La3RhTe2 (I4/mmm) by HSE -> calculated electronic band gap 0.00 eV
CaNiN2 (C2/m) by r²SCAN (remark: the magnetic order is undecided) -> maximum local magnetic moment 0.28 μ_B, saturation magnetization 0.00 T, absolute spin polarisation at the Fermi level 0.00 %, energy of the lowest non-ferromagnetic order relative to the ferromagnetic state -2 meV per magnetic atom
Sr2Ca2SbBiO (I4mm) by HSE -> calculated direct gap E_g,dir 1.532 eV, directionally averaged hole effective mass (harmonic mean) 0.261 m_e
Mg2Hg (Pnma) by r²SCAN -> number of electrons in occupied 5d states per Hg atom 9.9, DOS-weighted average of E − E_F over occupied Hg 5d states -8.14 eV
Ni2GeO4 (Fd-3m) by PET-OMat-S (machine-learned potential) -> wavenumber of the lowest-lying optical phonon at the Brillouin zone centre (negative if imaginary) 152.3 cm^-1
InGa2BP4 (P1) by HSE -> formation energy -0.20 eV atom⁻¹
Ag2InAlO4 (P-3m1), In(Ag) by r2SCAN with HSE06 band edges (remark: further charges may be stable) -> zero-phonon line for electron capture in charge state +2 1.10 eV, d_FC (electron capture, initial charge state +2) 0.36 eV, average phonon energy ⟨ħω⟩ for electron trapping at a defect of charge +2 59 meV, Huang–Rhys factor (lower bound) for electron capture in the +2 charge state 6.2, configuration-coordinate crossing-point barrier for electron capture by the +2 charge state 0.37 eV, E_em (radiative e⁻ capture, initial charge +2) 0.74 eV
TiCoSi (Pnma) by PET-MAD-S 1.6 (machine-learned potential) -> mean atomic volume 12.8 A^3/atom
Mn2CrSbO6 (R3), double counting: following, bands: pbesol, kelvin: 600 by PBEsol+DMFT at 600 K -> magnetic-ion share of the DMFT DOS at the gap edge where that share is smaller (0 if gapless or if a wide band sets the gap) 0.00 %
Fe2GeS4 (Pnma) by r²SCAN -> electron effective mass along [010] 0.57 m_e, electron effective mass along c 0.97 m_e
CsCuInBr6 (P1) by r2SCAN+rVV10 shifted to the HSE06 gap -> calculated absorption onset relative to the band gap 0.03 eV, E_onset (direct absorption, α = 10/μm) 2.35 eV, α_direct at λ = 589 nm 8.4 per μm, ideal solar cell efficiency for a 0.5 μm thick absorber with direct absorption only 22.6 %
Ba3Tb2O5Cl2 (I4/mmm), holes by HSE -> thermopower at 900 K for a doping level of 1e+18 cm⁻³ 796 μV/K, thermopower at 900 K for a doping level of 1e+19 cm⁻³ 598 μV/K, thermopower at 900 K for a doping level of 1e+20 cm⁻³ 400 μV/K, thermopower at 900 K for a doping level of 1e+21 cm⁻³ 207 μV/K